Computed values

- Y2Fe2Si2C (C2/m): r²SCAN rms displacement along one axis at 298 K (Y) 0.068 Å, rms displacement along one axis at 298 K (Fe) 0.064 Å, rms displacement along one axis at 298 K (Si) 0.072 Å, rms displacement along one axis at 298 K (C) 0.074 Å
- K2Pd3Se4 (Fddd, orthorhombic): r²SCAN+rVV10 rms displacement along one axis at 298 K (K) 0.185 Å
- NiCrTiS4 (Imma): r²SCAN rms displacement along one axis at 298 K (Ni) 0.086 Å, rms displacement along one axis at 298 K (Cr) 0.078 Å, rms displacement along one axis at 298 K (Ti) 0.100 Å, rms displacement along one axis at 298 K (S) 0.081 Å
- tolovkite (IrSbS) (P213): r²SCAN rms displacement along one axis at 298 K (Ir) 0.053 Å, rms displacement along one axis at 298 K (Sb) 0.057 Å, rms displacement along one axis at 298 K (S) 0.062 Å